compound	space group	functional	result
Sr3In8Ga3	Immm	r2SCAN meta-GGA	states at the Fermi level per eV per atom of its element (Sr 4d) 0.33; states at the Fermi level per eV per atom of its element (In 5s) 0.067; states at the Fermi level per eV per atom of its element (In 5p) 0.29; states at the Fermi level per eV per atom of its element (Ga 4s) 0.14; states at the Fermi level per eV per atom of its element (Ga 4p) 0.30
Y8FeGa2	C2/m, no. 12	r2SCAN meta-GGA	states at the Fermi level per eV per atom of its element (Y 4d) 0.89; states at the Fermi level per eV per atom of its element (Fe 3d) 0.47; states at the Fermi level per eV per atom of its element (Ga 4s) 0.016; states at the Fermi level per eV per atom of its element (Ga 4p) 0.28
Hf2ReRh	Fm-3m, no. 225	r2SCAN meta-GGA	states at the Fermi level per eV per atom of its element (Hf 5d) 0.14; states at the Fermi level per eV per atom of its element (Re 5d) 0.10; states at the Fermi level per eV per atom of its element (Rh 4d) 0.26
Pd2RhSi	Fmmm	r2SCAN meta-GGA	states at the Fermi level per eV per atom of its element (Pd 4d) 0.41; states at the Fermi level per eV per atom of its element (Rh 4d) 1.08; states at the Fermi level per eV per atom of its element (Si 3p) 0.18
ZrPd9Sn2	P4/mmm	r2SCAN meta-GGA	states at the Fermi level per eV per atom of its element (Zr 4d) 0.28; states at the Fermi level per eV per atom of its element (Pd 4d) 0.097; states at the Fermi level per eV per atom of its element (Sn 5s) 0.044; states at the Fermi level per eV per atom of its element (Sn 5p) 0.31
Sr3LaMn4O12	Pmm2, no. 25	r²SCAN+U	states at the Fermi level per eV per atom of its element (Sr 4d) 0.001; states at the Fermi level per eV per atom of its element (La 5d) 0.002; states at the Fermi level per eV per atom of its element (La 4f) 0.001; states at the Fermi level per eV per atom of its element (Mn 3d) 0.31; states at the Fermi level per eV per atom of its element (O 2p) 0.045
CaIr2Al9	P6/mmm, no. 191	r2SCAN meta-GGA	states at the Fermi level per eV per atom of its element (Ca 3d) 0.15; states at the Fermi level per eV per atom of its element (Ir 5d) 0.099; states at the Fermi level per eV per atom of its element (Al 3p) 0.12
Ca3Pd2Ag	P4/mmm, no. 123	r2SCAN meta-GGA	states at the Fermi level per eV per atom of its element (Ca 3d) 0.25; states at the Fermi level per eV per atom of its element (Pd 4d) 0.073; states at the Fermi level per eV per atom of its element (Ag 4d) 0.022
La2YCo2B2N3	I4/mmm	r2SCAN meta-GGA	states at the Fermi level per eV per atom of its element (La 5d) 0.25; states at the Fermi level per eV per atom of its element (La 4f) 0.033; states at the Fermi level per eV per atom of its element (Y 4d) 0.12; states at the Fermi level per eV per atom of its element (Co 3d) 0.45; states at the Fermi level per eV per atom of its element (B 2p) 0.24; states at the Fermi level per eV per atom of its element (N 2p) 0.050
Mg6Pd2Cu	P-3m1, no. 164	r2SCAN meta-GGA	states at the Fermi level per eV per atom of its element (Pd 4d) 0.13; states at the Fermi level per eV per atom of its element (Cu 3d) 0.068
NbV2S6	C2/m, no. 12	r²SCAN+rVV10	states at the Fermi level per eV per atom of its element (Nb 4d) 0.44; states at the Fermi level per eV per atom of its element (V 3d) 1.12; states at the Fermi level per eV per atom of its element (S 3p) 0.19
HfVMn4	R3m, no. 160	r2SCAN meta-GGA	states at the Fermi level per eV per atom of its element (Hf 5d) 0.66; states at the Fermi level per eV per atom of its element (V 3d) 0.81; states at the Fermi level per eV per atom of its element (Mn 3d) 0.58
PaTi6Sn4	R-3m, no. 166	r2SCAN meta-GGA	states at the Fermi level per eV per atom of its element (Pa 6d) 0.33; states at the Fermi level per eV per atom of its element (Pa 5f) 0.94; states at the Fermi level per eV per atom of its element (Ti 3d) 0.80; states at the Fermi level per eV per atom of its element (Sn 5s) 0.008; states at the Fermi level per eV per atom of its element (Sn 5p) 0.088
TiCo4Al3	I4/mmm, no. 139	r2SCAN meta-GGA	states at the Fermi level per eV per atom of its element (Ti 3d) 0.34; states at the Fermi level per eV per atom of its element (Co 3d) 0.26; states at the Fermi level per eV per atom of its element (Al 3p) 0.12
Ta4W3Cr	P4/mmm, no. 123	r2SCAN meta-GGA	states at the Fermi level per eV per atom of its element (Ta 5d) 0.46; states at the Fermi level per eV per atom of its element (W 5d) 0.66; states at the Fermi level per eV per atom of its element (Cr 3d) 1.06
Ba2MgIn4Al3	P-4m2	r2SCAN meta-GGA	states at the Fermi level per eV per atom of its element (Ba 5d) 0.26; states at the Fermi level per eV per atom of its element (In 5s) 0.052; states at the Fermi level per eV per atom of its element (In 5p) 0.28; states at the Fermi level per eV per atom of its element (Al 3p) 0.14